Calculated properties

With r2SCAN+U, we obtain for monoclinic KPuO(PO4) (space group C2/c, No. 15) a convex hull distance ΔE_hull of 25 meV/atom and a density ρ of 5.33 g/cm^3.
Measurements on PtS2 (P-3m1) find a cohesive energy of 4.25 eV per atom (heats of formation), a density of 7.85 g/cm³ (300 K) and a formation enthalpy of -110.5 kJ/mol (298 K). With r2SCAN+rVV10, we obtain for orthorhombic platinum disulfide (space group Pbca, No. 61) a convex hull distance ΔE_hull of 76 meV/atom, an E_coh of 4.46 eV/atom, a density ρ of 7.19 g/cm^3 and a formation energy per atom including spin-orbit coupling of -0.345 eV/atom.
Calculations on rhombohedral Sr3CaCoO6 (space group R-3c, No. 167) with r2SCAN+U yield a convex hull distance ΔE_hull of 0.0 meV/atom and a density ρ of 5.06 g/cm^3.
With r2SCAN+rVV10, we obtain for rhombohedral Na3SmBr6 (space group R-3, No. 148) (remark: 4f levels left out) a convex hull distance ΔE_hull of 38 meV/atom and a density ρ of 3.75 g/cm^3.
Calculations on orthorhombic GeTeCl2 (space group Pnna, No. 52) with r2SCAN+rVV10 yield a convex hull distance ΔE_hull of 36 meV/atom, an E_coh of 3.00 eV/atom, a density ρ of 3.56 g/cm^3 and a formation energy per atom including spin-orbit coupling of -0.703 eV/atom.
Calculations on tetragonal La2MgTe4 (space group I-42d, No. 122) with r2SCAN+rVV10 yield a convex hull distance ΔE_hull of 87 meV/atom, an E_coh of 4.45 eV/atom, a density ρ of 6.14 g/cm^3 and a formation energy per atom including spin-orbit coupling of -1.546 eV/atom.
With r2SCAN+rVV10, we obtain for PbIn2Te2Se2 (space group Cccm) a convex hull distance ΔE_hull of 28 meV/atom, an E_coh of 3.22 eV/atom, a density ρ of 6.40 g/cm^3 and a formation energy per atom including spin-orbit coupling of -0.499 eV/atom.
Experiment gives Al2(PO4)(OH)3 (C2/m) a density of 2.696 g/cm³ (augelite, 295 K, pycnometer). With DFT-r2SCAN, we obtain for Al2(PO4)(OH)3 (space group C2/m) a convex hull distance ΔE_hull of 0.0 meV/atom, an E_coh of 5.23 eV/atom and a density ρ of 2.68 g/cm^3.